First-principles data

LaBi$_{2}$O$_{4}$Se (space group P4/mmm) by DFT (r2SCAN) → states at the Fermi level per eV per atom of its element (La 5d) 0.015, states at the Fermi level per eV per atom of its element (La 4f) 0.008, states at the Fermi level per eV per atom of its element (Bi 6s) 0.060, states at the Fermi level per eV per atom of its element (Bi 6p) 0.033, states at the Fermi level per eV per atom of its element (O 2p) 0.071, states at the Fermi level per eV per atom of its element (Se 4p) 0.90
Cd$_{6}$S$_{3}$SeTe$_{2}$ (space group Cm) by Stillinger-Weber (force field) (remark: without LO-TO splitting) → highest zone-center phonon 361 cm⁻¹
Zn on Cd2SeTe(001) by r²SCAN with HSE06 band edges (remark: this method failed a lab check: a barrier's change between two contacts on one III–V crystal; this method failed a lab check: a barrier's change between two nitrides or other such compounds on Si or Ge) → electron barrier -0.03 eV, hole barrier 1.13 eV
CrAlF$_{6}$ (space group R$\bar{3}$) by PBEsol+DMFT → largest lasting moment of a d shell in the paramagnet 2.944 μB, largest instantaneous moment of a d shell 3.025 μB
Sr$_{2}$Au$_{6}$Si$_{3}$ (space group P$\bar{6}$2m) by DFT (r2SCAN) → nearest neighbours (Au–Si) 2.45 Å, nearest neighbours (Sr–Au) 3.15 Å
Y$_{4}$RuGa$_{12}$ (space group Im$\bar{3}$m) by DFT (r2SCAN) → mean Bader basin volume (Y) 15.4 Å³, mean Bader basin volume (Ru) 20.9 Å³, mean Bader basin volume (Ga) 19.3 Å³
Tl4USe4 (space group C2/m, monoclinic) by r²SCAN+rVV10 → formation energy -0.85 eV per atom
orthorhombic Y$_{4}$C$_{5}$(110) contact on cubic silicon(111) by r²SCAN+rVV10 with HSE06 band edges (remark: this method failed a lab check: a barrier's change between two metals on one substrate) → electron barrier 0.631 eV, hole barrier 0.484 eV
C$_{10}$H$_{10}$N$_{4}$O$_{4}$S$_{2}$ (space group P2$_{1}$/c) by r²SCAN+rVV10 → mean Bader charge (C) 0.60 e, mean Bader charge (H) 0.38 e, mean Bader charge (O) -1.28 e, mean Bader charge (N) -1.35 e, mean Bader charge (S) 0.37 e
LaPdAs (space group P63/mmc) by r²SCAN + SOC (remark: The undoped crystal's own electrons and holes change the coefficient by 10 μV/K or more up to 10²⁰ per cm³ at 300 K, up to 10²⁰ at 600 K and up to 10²⁰ at 900 K, and the second set's often at heavier doping and lower temperature too. Those values, of which some even have their sign reversed, hang on the overlap, and on giving electrons and holes the same relaxation time. r2SCAN can close a real gap. HSE06 gives these bands no gap) → undoped carriers of each sign (300 K) 1.7e+20 per cm³, undoped carriers of each sign (600 K) 2.4e+20 per cm³, undoped carriers of each sign (900 K) 3.4e+20 per cm³
CaAu$_{6}$Ga (space group P4/mmm) by DFT (r2SCAN) → colour CIELAB (L*) 85, colour CIELAB (a*) 0.00, colour CIELAB (b*) 13, colour CIELAB (C*) 13
BaPb4Cl10 (space group R-3m) by r²SCAN+rVV10 → electron density of states mass 3.4 m_e, effective density of conduction states at 300 K 1.6e+20 per cm³, distance to the next conduction band 0.24 eV, hole mass 2.3 m_e, hole density of states mass 4.9 m_e, effective density of valence states at 300 K 2.7e+20 per cm³
MnFeSi (space group Pnma) by DFT (r2SCAN) → resistivity times mean free path along worst axis 25.8 ×10⁻¹⁶ Ω m², spin polarisation of current 42 %
Ti$_{4}$GaGeN$_{2}$ (space group P$\bar{6}$m2) by AM05 (remark: doubtful: it includes the strain energy of another functional's geometry) → formation energy -1.41 eV per atom
SrPt$_{2}$Al$_{3}$ (space group C2/m) by DFT (r2SCAN) → elastic constant (C44) 50.3 GPa, elastic constant (C55) 37.1 GPa, elastic constant (C66) 51.1 GPa, elastic constant (C15) 11.0 GPa, elastic constant (C25) -9.0 GPa, elastic constant (C35) -8.0 GPa
Zr2GaN (space group R3m), (11-20) surface, 9.7 Å film by DFT (r2SCAN) → work function 3.02 eV